First-principles data

crystal & space group & case & functional & remark & result \\
\hline
Tl$_{2}$PuBrCl$_{4}$ & R-3m, no. 166 & - & r²SCAN+rVV10 & - & mean Bader charge (Tl) 0.72 e; mean Bader charge (Pu) 2.06 e; mean Bader charge (Br) -0.67 e; mean Bader charge (Cl) -0.71 e \\
ScRu$_{3}$C & Pm-3m, no. 221 & (1 1 0) facet, ScRuC termination above 2 Ru and, on the other side, 2 Ru termination above ScRuC & DFT-r2SCAN & - & mean surface energy 2.67 J/m²; mean tensile surface stress averaged over directions 1.8 N/m \\
Ba$_{2}$VSe$_{4}$ & P2$_{1}$/m, no. 11 & at 600 K & r²SCAN+rVV10 & - & cubic forces at classical thermal displacements percent of harmonic 29; four phonon percent of heat carrying phonons scattering 16; tunnelling percent of conductivity 25 \\
Pd$_{5}$CuAu$_{6}$ & Cmmm, no. 65 & - & DFT-r2SCAN & - & colour CIELAB (L*) 82; colour CIELAB (a*) 1; colour CIELAB (b*) 8; colour CIELAB (C*) 8 \\
tin(IV) iodate & P-1, no. 2 & H interstitial ($\mathrm{H_{i}}$), in equilibrium with the phases into which the crystal would decompose & r²SCAN+rVV10 with HSE06 band edges & further charges may be stable & formation energy with Fermi level at valence band top (charge +1) -1.10 eV; formation energy with Fermi level at valence band top (charge 0) 1.71 eV; formation energy with Fermi level at valence band top (charge -1) 4.45 eV \\
Cs$_{3}$Ce$_{2}$ScS$_{6}$ & C2/m, no. 12 & - & r²SCAN+rVV10 & - & electron density of states mass 0.85 m_e; effective density of conduction states at 300 K 2e+19 per cm³; distance to the next conduction band of its spin 0.31 eV; distance to the conduction bottom of the other spin 0.08 eV; hole density of states mass 13 m_e; effective density of valence states at 300 K 1.2e+21 per cm³ \\
AgInSeS & Cc, no. 9 & - & r²SCAN+rVV10 and r²SCAN & - & elastic constant (C44) 18.8 GPa; elastic constant (C55) 18.5 GPa; elastic constant (C66) 7.6 GPa; elastic constant (C15) -4.0 GPa; elastic constant (C25) -0.4 GPa; elastic constant (C35) -3.4 GPa \\
magnesium germanium nitride & P2$_{1}$/c, no. 14 & (0 1 0) facet, 9.8 Å film & HSE12 & - & surface ionization energy 6.4 eV \\
SrZnGa & Imm2, no. 44 & - & DFT-r2SCAN & - & bulk modulus 44 GPa \\
Li$_{2}$ZnRhF$_{8}$ & Cmmm, no. 65 & - & r²SCAN shifted to the HSE06 gap & - & calculated onset above band gap 0.04 eV; onset of direct absorption at 10 per μm 4.21 eV; direct absorption at 589 nm 0.00 per μm; efficiency of an ideal solar cell 0.5 μm thick by direct absorption 13.4 % \\
Y$_{3}$Sc$_{2}$InN$_{6}$ & C2/m, no. 12 & (1 0 0) facet, 10.0 Å film & DFT-r2SCAN & - & surface electron affinity 2.1 eV \\
strontium vanadate fluorapatite (Sr$_{5}$V$_{3}$O$_{12}$F) & - & - & DFT-r2SCAN & - & electrons per atom (filled shells, V 3d) 3.0; band centre from the valence band top (filled shells, V 3d) -2.61 eV; electrons per atom (filled shells, O 2p) 5.0; band centre from the valence band top (filled shells, O 2p) -1.51 eV; electrons per atom (filled shells, F 2p) 5.8; band centre from the valence band top (filled shells, F 2p) -2.29 eV \\
RuTi on amorphous ZrO2 & - & - & DFT-r2SCAN & a learned potential made the glass; this method failed a lab check: effective work function on HfO₂ & effective work function 3.886 eV \\
MnPtSnO$_{6}$ & P4$_{2}$nm, no. 102 & - & r²SCAN+U & - & vibrational free energy (50 K) 76 meV/atom; vibrational free energy (100 K) 75 meV/atom; vibrational free energy (200 K) 68 meV/atom; vibrational free energy (298 K) 54 meV/atom; vibrational free energy (600 K) -22 meV/atom; vibrational free energy (1000 K) -177 meV/atom \\
Cu$_{2}$TlGaSe$_{4}$ & I-42m, no. 121 & - & N12 & - & elastic constant C44 34.08 GPa; Poisson's ratio (Hill average) 0.316; longitudinal speed of sound in a polycrystal 3.748 km/s; transverse speed of sound in a polycrystal 1.943 km/s; elastic Debye temperature 226.1 K \\
Hf$_{4}$Cr$_{4}$Si$_{7}$ & I4/mmm, no. 139 & - & DFT-r2SCAN & - & log moment slope with log volume 3.42; hydrostatic bulk modulus 144 GPa \\